Calculated properties

We ran a learned potential, harmonic, at constant volume, on a structure that the potential relaxed and DFT didn't on Na2NiIrH6 (Fm-3m) (element: H) and found that its harmonic heat capacity at 298 K by a learned potential is 135 J/(mol K).